DFT results

[r²SCAN+rVV10] Pt1 S6 Sb1 V1 (P21/m): conventional cell volume (36 atoms) = 730.8 Å³
[r²SCAN] Cd1 Ga2 S2 Se2 (P1): conventional cell volume (7 atoms) = 171.4 Å³
[HSEsol] Hf1 V1 W2 (F-43m): conventional cell volume = 254.9 Å³, number of formula units Z = 4
[r²SCAN+rVV10] Cs2LiBi (Cmcm): conventional cell volume (16 atoms) = 713.6 Å³, volume per atom = 44.60 Å³
[r²SCAN] GeIn2S2Te2 (Imm2): conventional cell volume = 367.0 Å³, number of atoms in the cell = 14
[PET-OMat-S (machine-learned potential)] B3 Fe1 Ru2 (R32): conventional cell volume (hexagonal axes, Z = 3) = 171.8 Å³, volume per atom = 9.544 Å³
[r²SCAN] SnSi4C5 (P3m1): conventional cell volume = 114.2 Å³, number of formula units Z = 1
[HSE] Li7TaO6 (R3): conventional cell volume (hexagonal axes) = 384.1 Å³, number of formula units Z = 3